First-principles data

monoclinic La$_{2}$PtGe (P2$_{1}$/m, No. 11) was studied in r²SCAN, where its elastic constant (C44) equals 33.2 GPa, its elastic constant (C55) equals 22.7 GPa, its elastic constant (C66) equals 35.0 GPa, its elastic constant (C15) equals -2.3 GPa, its elastic constant (C25) equals -7.8 GPa and its elastic constant (C35) equals -12.4 GPa.
Within r2SCAN+rVV10, triclinic C$_{4}$H$_{14}$MnN$_{8}$O$_{6}$ (P-1, No. 2) is found to have an effective density of valence states at 300 K of 5.6e+20 per cm³, a distance to the next valence band of its spin of 0.47 eV and a distance to the valence top of the other spin of 1.59 eV.